DFT results

| formula | symmetry | system | theory | remark | ΔE_sub [eV] |
|---|---|---|---|---|---|
| Ga4PtRu2 | I4/mmm | Ir_Pt, 1 in every 4 substituted | TM | doubtful: it includes the strain energy of another functional's geometry | 0.07 |
| F6NbV | Fm-3m | Mo_Nb, 1 in every 4 substituted | r2SCAN | not the ground state | 1.31 |
| CoTi2 | Fd-3m | Zr_Ti (6-fold site), 1 in every 16 substituted | OFR2 | doubtful: it includes the strain energy of another functional's geometry | 0.44 |
| Ga7Te10 | R32 | Zr substituting for Ga (site 1 of 3), 1 in 14 | PET-OMat-S (machine-learned potential) | - | 0.46 |